DFT results

Q: What does DFT-r2SCAN give for Ho4NiGa12 in Im-3m?
A: The E_f is -0.60 eV atom⁻¹.

Task: estimate the DFT-PBEsol result for CaIrCu in Imma.
Answer: E_f -0.30 eV atom⁻¹

Q: What does r²SCAN+rVV10 give for Y6GeTe2Se3 in C2/m?
A: The E_f is -1.78 eV atom⁻¹.

Q: What does DFT-HSE06 give for Ta6GeSb in Pm-3 (remark: doubtful: it includes the strain energy of another functional's geometry)?
A: The E_f is -0.23 eV atom⁻¹.

Q: What does DFT-HSE06 give for ZrGeS3Te in P3m1 (remark: doubtful: it includes the strain energy of another functional's geometry)?
A: The E_f is -0.74 eV atom⁻¹.

Q: What does DFT-r2SCAN give for Ra3Si6O9N4 in P3?
A: The E_f is -2.59 eV atom⁻¹.

Q: What does DFT-HSE06 give for FrInS2 in C2/c (remark: doubtful: it relaxed to a cell whose proportions differ from the given one's by over 8%)?
A: The E_f is -1.01 eV atom⁻¹.

Q: What does DFT-r2SCAN give for La3RhSn5 in P-62m?
A: The E_f is -0.77 eV atom⁻¹.

Task: estimate the r²SCAN+rVV10 result for ordered InAs0.25P0.75 in I-42m.
Answer: E_f -0.35 eV atom⁻¹

Task: estimate the r²SCAN+rVV10 result for OsSb2O7 in Pc.
Answer: E_f -1.32 eV atom⁻¹

Task: estimate the DFT-PBEsol result for Mn6ZnSiN2 in P4/mmm.
Answer: E_f -0.43 eV atom⁻¹

Task: estimate the DFT-r2SCAN result for Ta2Nb2V7Ge in P-3m1.
Answer: E_f -0.18 eV atom⁻¹